r2SCAN run on Hf6Co16Si7 (space group Fm-3m) (remark: metallic, and in good metals electrons carry most of the heat) finished: Pugh ratio (K/G) = 1.61, compressional wave velocity = 6.10 km/s, transverse acoustic velocity = 3.55 km/s, average sound velocity = 3.94 km/s, Debye temp. = 506 K, minimum phonon thermal conductivity = 1.4 W/m-K
r2SCAN run on La2TiZnAs2O2 (space group P-4m2) finished: cell volume per atom = 19.3 A^3/atom
r2SCAN+rVV10 run on P4/nmm InBi(001) on Fm-3m YN(100) (remark: this method failed a lab check: work of separation) finished: interfacial work of separation = 0.514 J/m^2
r2SCAN run on YAu6In (space group C2/m) finished: stiffness matrix element C44 = 21.6 GPa, stiffness matrix element C55 = 17.5 GPa, stiffness matrix element C66 = 18.8 GPa, stiffness matrix element C15 = -13.7 GPa, stiffness matrix element C25 = 3.1 GPa, stiffness matrix element C35 = 11.5 GPa